First-principles data

tetragonal GaMnPt2 by DFT-r2SCAN -> sizes of spin moments (with spin-orbit coupling, Pt) 0.19 μB, sizes of spin moments (with spin-orbit coupling, Mn) 3.98 μB, net spin moment (with spin-orbit coupling) 4.33 μB per formula unit
PuAg2SrCl8 (P-1) by r2SCAN+U -> sizes of spin moments (with spin-orbit coupling, Pu) 3.79 μB
UCoBaS3 (Cmcm) by DFT-r2SCAN -> sizes of spin moments (with spin-orbit coupling, Co) 1.63 μB, sizes of spin moments (with spin-orbit coupling, U) 2.08 μB, net spin moment (with spin-orbit coupling) 0.89 μB per formula unit
NpScKCl6 (C2/c) by r2SCAN+U -> sizes of spin moments (with spin-orbit coupling, Sc) 0.49 μB, sizes of spin moments (with spin-orbit coupling, Np) 3.68 μB, net spin moment (with spin-orbit coupling) 4.88 μB per formula unit
Cu2AgTeO6 (C2/c) by r2SCAN+U -> sizes of spin moments (with spin-orbit coupling, Ag) 0.39 μB, sizes of spin moments (with spin-orbit coupling, Cu) 0.69 μB
Pt2PdV (I4/mmm) by DFT-r2SCAN -> sizes of spin moments (with spin-orbit coupling, V) 1.38 μB
Pu2InBa3O9 (P-3m1) by DFT-r2SCAN -> sizes of spin moments (with spin-orbit coupling, Pu) 2.94 μB, net spin moment (with spin-orbit coupling) 6.66 μB per formula unit
Li5USe5 (C2/m) by DFT-r2SCAN -> sizes of spin moments (with spin-orbit coupling, U) 1.20 μB
Pt4NiV (C2/m) by DFT-r2SCAN -> sizes of spin moments (with spin-orbit coupling, V) 0.72 μB, sizes of spin moments (with spin-orbit coupling, Ni) 0.73 μB, net spin moment (with spin-orbit coupling) 1.64 μB per formula unit
AmRb4F10 (C2/m) by DFT-r2SCAN -> sizes of spin moments (with spin-orbit coupling, Am) 3.59 μB, net spin moment (with spin-orbit coupling) 4.83 μB per formula unit
YCeO2Te (I4mm) by DFT-r2SCAN -> sizes of spin moments (with spin-orbit coupling, Ce) 0.89 μB, net spin moment (with spin-orbit coupling) 0.99 μB per formula unit
GaMnCuTe4 (P4122) by r2SCAN+rVV10 -> sizes of spin moments (with spin-orbit coupling, Mn) 3.70 μB, net spin moment (with spin-orbit coupling) 3.21 μB per formula unit